DFT results

r2SCAN with HSE06 band edges run on Zn2SeS [P-4m2], F on S's site finished: 0–0 transition energy for hole capture starting from charge state -1 = 1.69 eV, reorganization energy for hole capture by the q = -1 defect = 0.71 eV, average vibrational quantum for hole capture by a center of charge -1 = 23 meV, classical nonradiative hole-trapping barrier (defect charge -1 before capture) = 0.34 eV, photoluminescence peak energy for radiative recombination of a valence-band hole with the defect in charge state -1 = 0.98 eV, emission FWHM at 300 K for hole capture in charge state -1 = 0.46 eV
r2SCAN with HSE06 band edges run on MgGeN2 [Cm], Ge vacancy, site 2a at 0.75 0 0.27 (remark: further charges may be stable) finished: 0–0 transition energy for hole capture starting from charge state -1 = 1.83 eV, reorganization energy for hole capture by the q = -1 defect = 0.78 eV, average vibrational quantum for hole capture by a center of charge -1 = 78 meV, Huang–Rhys factor (lower bound) for hole capture in the -1 charge state = 10.0, classical nonradiative hole-trapping barrier (defect charge -1 before capture) = 0.35 eV, photoluminescence peak energy for radiative recombination of a valence-band hole with the defect in charge state -1 = 1.05 eV
r2SCAN with HSE06 band edges run on Ba2ZnMoO6 [#225], La_Ba (remark: further charges may be stable) finished: 0–0 transition energy for hole capture starting from charge state 0 = 3.05 eV, reorganization energy for hole capture by the q = 0 defect = 0.83 eV, average vibrational quantum for hole capture by a center of charge 0 = 70 meV, Huang–Rhys factor (lower bound) for hole capture in the 0 charge state = 11.9, classical nonradiative hole-trapping barrier (defect charge 0 before capture) = 1.47 eV, photoluminescence peak energy for radiative recombination of a valence-band hole with the defect in charge state 0 = 2.21 eV
r2SCAN+rVV10 with HSE06 band edges run on Mg3HgTe4 [#215], Li_Mg finished: no-phonon line energy for electron trapping by the defect in charge state 0 = 1.61 eV, E_rel (e⁻ capture at q = 0) = 0.46 eV, ⟨ħω⟩ (e⁻ capture, initial q = 0) = 22 meV, lower bound on the HR factor for electron capture at charge 0 = 20.9, classical ΔEb for nonradiative electron capture at charge 0 = 0.71 eV, peak emission energy Eem for electron capture at charge 0 (if radiative) = 1.15 eV